{"compound": "zinc-blende Sn0.5Si0.5", "method": "DFT-LDA", "energy of mixing from Sn and Si in the Fd-3m structure [meV/atom]": 135.5}